Computed values

Sn2P2S6 (R-3) by rev-vdW-DF2 => theoretical band gap 1.29 eV
ringwoodite (Mg2SiO4), +0.8% [001] uniaxial strain by HSE06@PBE => theoretical band gap 6.89 eV [measured: unstrained Mg2SiO4 (forsterite, Pnma): band gap 8.4 eV (single crystal)]